First-principles data

orthorhombic ReTb2B6 [Pbam]; r²SCAN; states at Fermi level with spin-orbit coupling: 0.18 per eV per atom
tetragonal Ir4GdB4 [P42/n]; r²SCAN; states at Fermi level with spin-orbit coupling: 0.23 per eV per atom
orthorhombic IrVB3 [Cmcm]; r²SCAN; states at Fermi level with spin-orbit coupling: 0.32 per eV per atom; cohesive energy with spin-orbit coupling: 6.38 eV/atom
hexagonal CuPt4La [P-6m2]; r²SCAN; states at Fermi level with spin-orbit coupling: 0.76 per eV per atom; cohesive energy with spin-orbit coupling: 5.48 eV/atom
orthorhombic Rh2BiO5 [Pnma]; r²SCAN; states at Fermi level with spin-orbit coupling: 0.34 per eV per atom
NiCu2Au8 [C2/m]; r²SCAN; states at Fermi level with spin-orbit coupling: 0.37 per eV per atom
orthorhombic SnZn3Y2 [Pmm2]; r²SCAN; states at Fermi level with spin-orbit coupling: 0.62 per eV per atom
tetragonal OsMgSr2O6 [I4/m]; r²SCAN; states at Fermi level with spin-orbit coupling: 0.36 per eV per atom
tetragonal BiGa3Au4Sr2 [P-4m2]; r²SCAN; states at Fermi level with spin-orbit coupling: 0.45 per eV per atom
tetragonal Pt3RhCa2As4 [P-4m2]; r²SCAN; states at Fermi level with spin-orbit coupling: 0.61 per eV per atom
ScCu2Au [Pmmn]; r²SCAN; states at Fermi level with spin-orbit coupling: 0.42 per eV per atom
monoclinic Au3RhBa6 [P21/c]; r²SCAN; states at Fermi level with spin-orbit coupling: 0.66 per eV per atom